## ZrAgCsTe₃ [Cmcm]
DFT-r2SCAN results
unit cell volume (Z = 4): 822.7 Å³

## Mo₃ScB₄ [Amm2]
DFT-r2SCAN results
unit cell volume: 171.2 Å³
number of atoms in the cell: 16

## Pu₃Ce₃LiS₈ [R3̄m]
DFT-r2SCAN results
unit cell volume (hexagonal axes, 45 atoms): 1103 Å³
volume per atom: 24.51 Å³

## Ga8Te4Se3S [P3m1]
r2SCAN+D3(BJ) results
unit cell volume (16 atoms): 431.0 Å³
volume per atom: 26.94 Å³

## PbSnGe₂ [R3m]
DFT-PBEsol results
unit cell volume (hexagonal axes): 721.2 Å³
number of atoms in the cell: 24
volume per atom: 30.05 Å³

## RuSr₂O₅ [P4/mcc]
DFT-r2SCAN results
unit cell volume: 238.6 Å³
number of formula units Z: 2
volume per atom: 14.91 Å³

## Ga₂Si₄O₁₁ [P1̄]
r2SCAN+rVV10 results
unit cell volume: 227.1 Å³
number of atoms in the cell: 17

## ZnBi₂B₂O₇ [Pba2]
r2SCAN+D4 results
unit cell volume: 579.4 Å³
number of formula units Z: 4

## HgCu7S6Te2 [P3m1]
SevenNet-0 (machine-learned potential) results
unit cell volume (16 atoms): 324.8 Å³

## Al₃Cu₃Ru [R3m]
vdW-DF2 results
unit cell volume (hexagonal axes): 311.8 Å³
number of atoms in the cell: 21
volume per atom: 14.85 Å³

## GaAl₅Te₆ [Cm]
HSE06+D3(BJ) results
unit cell volume (24 atoms): 704.7 Å³

## InScN₂ [R3m]
DFT-PBEsol results
unit cell volume (hexagonal axes): 177.7 Å³
number of formula units Z: 3

## La₄O₄TeS [Cmmm]
r2SCAN+rVV10 results
unit cell volume (Z = 2): 418.5 Å³

## NaNb2S4 [P2/m]
r2SCAN+rVV10 results
unit cell volume (Z = 1): 140.4 Å³

## Hf2ZrGeO8 [Amm2]
DFT-PBEsol results
unit cell volume (24 atoms): 257.9 Å³

## Au₂LaCa [Fm3̄m]
WC results
unit cell volume: 392.5 Å³
number of atoms in the cell: 16